First-principles data

r2SCAN run on cubic IrCaAs (#198) finished: unit cell volume = 259.7 Å³, number of atoms in the cell = 12
r²SCAN+U run on orthorhombic Ni₂MgO₄ (#74) finished: unit cell volume = 278.0 Å³, number of formula units Z = 4, volume per atom = 9.930 Å³
SevenNet-0 (machine-learned potential) run on MgZn2-type Os₂Zr finished: volume of the unit cell (12 atoms) = 204.9 Å³
PET-MAD-S 1.6 (machine-learned potential) run on AlIn5N6 (P31m) finished: unit-cell volume (Z = 1) = 174.7 Å³